When Ca2HfSe4 [P21/m] is calculated with r2SCAN, the unit-cell volume is 399.2 Å³, the number of atoms in the cell is 14 and the volume per atom is 28.52 Å³.
We ran HSE06 on MgCdZnTe$_3$ (magnesium cadmium zinc telluride) [R3m, #160] and found that its cell volume (hexagonal axes, 18 atoms) is 588.3 Å³.
When ZnMoS4 [P2/c] is calculated with PET-MAD-S 1.6 (machine-learned potential), the unit cell volume is 254.4 Å³ and the number of formula units Z is 2.
When La2MgCoO6 [R-3] is calculated with r²SCAN+U, the volume of the conventional unit cell (hexagonal axes) is 344.1 Å³ and the number of formula units Z is 3.
We ran r2SCAN on intermetallic PdAu$_2$Be$_3$ [P$\bar{3}$m1, #164] and found that its unit cell volume (Z = 1) is 73.38 Å³.
We ran PBEsol on intermetallic Bi$_2$Pd [C2/m, #12] and found that its conventional cell volume (Z = 2) is 144.6 Å³ and its volume per atom is 24.10 Å³.
We ran r2SCAN on BaCe$_2$Se$_3$ (barium cerium selenide) [P$\bar{3}$m1, #164] (remark: doubtful) and found that its unit cell volume is 180.4 Å³ and its number of formula units Z is 1.
We ran PBEsol on Te2SeSO8 [Cm] and found that its unit-cell volume (24 atoms) is 360.7 Å³.
When 2H-cuprous ferrite is calculated with r²SCAN+U, the volume of the conventional unit cell (8 atoms) is 91.36 Å³.
When intermetallic FeCo$_2$Ni$_2$ [C2/m, #12] is calculated with MEAM (force field), the cell volume is 112.2 Å³ and the number of formula units Z is 2.
When CsGaO$_2$ (cesium gallium oxide) [Fd$\bar{3}$m, #227] is calculated with HSE06, the conventional cell volume (Z = 8) is 597.8 Å³.
We ran MACE-MPA-0 (machine-learned potential) on Al$_2$GeSiO$_7$ [Cm, #8] and found that its cell volume is 237.1 Å³, its number of atoms in the cell is 22 and its volume per atom is 10.78 Å³.